DFT results

Crystal & Space group & System & Theory & Density of electronic states g(E) within roughly 0.2 eV on either side of the Fermi level [states/eV per atom] & ⟨v$_{F}$⟩ [10⁵ m/s] \\
\hline
cubic LiAl & Fd$\bar{3}$m & fixed LiZn cell & WC & 0.158 & 5.287 \\